Simulation summary

| compound | space group | theory | DOS near E_F (about ±0.2 eV) [states/eV per atom] | avg. Fermi velocity v_F [10⁵ m/s] |
|---|---|---|---|---|
| bcc tin | Im-3m, no. 229 | HSE06 | 0.510 | 17.00 |